Calculated properties

Crystal	Symmetry	Theory	Result
CaAl2S4	I422	PBEsol	cell volume 296.5 Å³; number of atoms in the cell 14
Fe5Sn7	I4mm	r2SCAN	volume of the unit cell 468.0 Å³; number of atoms in the cell 24
BaLaN	P4/nmm	PBEsol	unit cell volume 180.9 Å³; number of atoms in the cell 6
HgZn3Se4	P3m1	LDA	unit cell volume 186.3 Å³; number of atoms in the cell 8; volume per atom 23.29 Å³
HfZrAg	P4/mmm	PBEsol	unit-cell volume 121.2 Å³; number of atoms in the cell 6; volume per atom 20.20 Å³
BiF3	P63/mmc	PBEsol	volume of the unit cell 102.3 Å³; number of atoms in the cell 8
Al5P2Sb3	Imm2	PET-OMat-S (machine-learned potential)	cell volume V 520.5 Å³; number of formula units Z 2
ζ-Fe2N-type W2C	-	PBEsol	unit-cell volume (12 atoms) 147.6 Å³